Crystal & Functional & Normal stiffness [GPa/nm] & in-plane interlayer spring constant per unit area (k∥) [GPa/nm] & Vertical gap between the layers' outermost atomic centres [Å] \\
\hline
bilayer MgB2Se6 & r2SCAN+rVV10 & 47.8 & 8.1 & 2.422 \\